{"formula": "FePtCl6", "sg": "C2/c", "xc": "r2SCAN+U+rVV10", "Pt–Cl nearest-neighbor distance [Å]": 2.33, "Fe–Cl nearest-neighbor distance [Å]": 2.46}
{"formula": "tetragonal Ce2CuIn8 intermetallic", "sg": "No. 123", "xc": "r2SCAN", "Cu–In nearest-neighbor distance [Å]": 2.79, "shortest In–In bond length [Å]": 2.96, "Ce–In nearest-neighbor distance [Å]": 3.28}
{"formula": "TaV5Ir2", "sg": "P-4m2", "xc": "r2SCAN", "shortest V–V bond length [Å]": 2.39, "Ta–V nearest-neighbor distance [Å]": 2.44, "V–Ir nearest-neighbor distance [Å]": 2.68}
{"formula": "monoclinic BaSi(AsO4)2", "sg": "No. 12", "xc": "r2SCAN", "As–O nearest-neighbor distance [Å]": 1.66, "Si–O nearest-neighbor distance [Å]": 1.74, "Ba–O nearest-neighbor distance [Å]": 2.75}